Computed values

[GGA-PBEsol] MgYIr2In2 (space group P-3m1, No. 164): lowest optical phonon at the zone centre (negative if imaginary) = 49.65 cm⁻¹
[r²SCAN] K2CaH4 (space group I4/mmm, No. 139): energy of formation = -0.43 eV per atom
[r²SCAN] Sc3TiPt12 (space group P4/mmm, No. 123): volume = 15.6 Å³ per atom
[PBEsol+DMFT at 600 K] cubic perovskite SrCoO3, double counting: following, bands: pbesol, kelvin: 600: magnetic ions' share of the states at the poorer edge of the gap by DMFT, taken as 0 if there is no gap or a wide band sets it = 0.00 %